ZrAgCu₄ (F-43m) | OFR2 | unit cell volume: 328.6 Å³ | number of formula units Z: 4
KLiS (P4/nmm) | PBEsol | unit cell volume (6 atoms): 126.1 Å³
wurtzite SiGe (P63mc) | PBEsol | unit cell volume: 85.70 Å³ | number of formula units Z: 2 | volume per atom: 21.42 Å³
rocksalt ZrN | revTPSS | unit cell volume (8 atoms): 96.27 Å³
ZrOS (P3m1) | rev-vdW-DF2 | unit cell volume (3 atoms): 51.30 Å³
VMoF₆ (P4/mmm) | PBEsol (remark: doubtful: two programs disagree under PBEsol) | unit cell volume: 125.0 Å³ | number of atoms in the cell: 8
Zr4SSe7 (P3m1) | BEEF-vdW | unit cell volume: 330.7 Å³ | number of formula units Z: 1
Sn5Ge2Pb3 (R3m) | MACE-MPA-0 (machine-learned potential) | unit cell volume (hexagonal axes): 1055 Å³ | number of atoms in the cell: 30
Pd₃Cu₂Sb (P2/m) | HSE06 | unit cell volume: 89.40 Å³ | number of atoms in the cell: 6
ScGe2Cl6F (P-6m2) | rev-vdW-DF2 | unit cell volume (Z = 1): 255.8 Å³ | volume per atom: 25.58 Å³
Cs₂NiSb₂ (Pmma) | r²SCAN | unit cell volume: 413.8 Å³ | number of formula units Z: 2 | volume per atom: 41.38 Å³
PbCdO3 (Pnma) | r²SCAN | unit cell volume: 267.4 Å³ | number of formula units Z: 4
antifluorite Be₂Si | r2SCAN+rVV10 | unit cell volume: 147.1 Å³ | number of formula units Z: 4
SrPbZr₂O₆ (Pmm2) | LDA | unit cell volume: 139.3 Å³ | number of formula units Z: 1
CsAlF₄ (P-62m) | r²SCAN | unit cell volume (18 atoms): 288.4 Å³
cubic HfO₂ | PW91 | unit cell volume (Z = 4): 130.5 Å³